Computed values

DFT-r2SCAN predicts that CsNa3Th2F12 in P3 has a calculated density of 5.00 g cm⁻³, an energy relative to competing phases of 21 meV atom⁻¹ and an atomisation energy per atom of 5.29 eV/atom.
DFT-r2SCAN predicts that CuLi2N in P6/mmm has a heat of formation of -0.33 eV/atom.
LAK predicts that half-Heusler MgPdSb has an average DOS within approximately ±0.2 eV of the Fermi level of 0.412 states/eV per atom and an average v_F of 8.218 10⁵ m/s.
DFT-HSE06 gives a sheet of ScSb3SeTe5 a theoretical energy band gap of 1.15 eV.
rev-vdW-DF2 gives B2PSb in R3m (biaxially strained by +3% in the (0001) plane) a lowest zone-center optical phonon frequency (negative if imaginary) of 149.1 1/cm.
DFT-PBEsol predicts that AlLi2Rh in F-43m (constrained to the Li2AgAl lattice) has a lowest zone-center optical phonon frequency (negative if imaginary) of 166.1 1/cm.
GW (G₀W₀@LDA) gives β-cristobalite SiO2 in I-42d a theoretical energy band gap of 9.17 eV. When SiO2 (amorphous, fused silica) is measured, the band gap is 9.0 eV (298 K).
r2SCAN+rVV10 gives Ba2H3I in P-3m1 a heat of formation of -1.08 eV/atom.